When ordered Sr0.5Ca0.5As (P-62m) is calculated with r²SCAN and r²SCAN+rVV10, the largest Pockels coefficient is 0.22 pm/V, the largest n3r is 3.47 pm/V and the largest n3r over the permittivity along the field is 0.36 pm/V.

When AgAlSiSe4 (I-4) is calculated with r²SCAN and r²SCAN+rVV10, the largest Pockels coefficient is 3.22 pm/V, the largest n3r is 51.4 pm/V and the largest n3r over the permittivity along the field is 6.02 pm/V.

When GaAlTe2 (P-6m2) is calculated with r²SCAN and r²SCAN+rVV10, the largest Pockels coefficient is 2.14 pm/V, the largest n3r is 53.1 pm/V and the largest n3r over the permittivity along the field is 4.97 pm/V.

We ran r²SCAN and r²SCAN+rVV10 on ordered Mg0.5Hg0.5Te (Pmn21) and found that its largest Pockels coefficient is 13.0 pm/V, its largest n3r is 302 pm/V and its largest n3r over the permittivity along the field is 23.0 pm/V.

When SnO (Cmce) is calculated with r²SCAN+rVV10, the largest Pockels coefficient is 0.00 pm/V, the largest n3r is 0.00 pm/V and the largest n3r over the permittivity along the field is 0.00 pm/V.

We ran DFT (r2SCAN) on SrAg2GeSeS3 (P1) and found that its largest Pockels coefficient is 4.83 pm/V, its largest n3r is 75.6 pm/V and its largest n3r over the permittivity along the field is 5.36 pm/V.

We ran DFT (r2SCAN) on TaRuAs (F-43m) and found that its largest Pockels coefficient is 0.85 pm/V, its largest n3r is 65.0 pm/V, its largest n3r over the permittivity along the field is 2.24 pm/V and its refractive index is 4.239.

When CdIn2Se4 (I-42m) is calculated with r²SCAN and r²SCAN+rVV10, the largest Pockels coefficient is 4.69 pm/V, the largest n3r is 83.1 pm/V and the largest n3r over the permittivity along the field is 8.07 pm/V.

We ran r²SCAN and r²SCAN+rVV10 on 3R-MoTe2 and found that its largest Pockels coefficient is 2.83 pm/V, its largest n3r is 71.5 pm/V and its largest n3r over the permittivity along the field is 8.12 pm/V.

We ran DFT (r2SCAN) on IrSi3As2 (P1) and found that its largest Pockels coefficient is 4.09 pm/V, its largest n3r is 311 pm/V and its largest n3r over the permittivity along the field is 14.5 pm/V.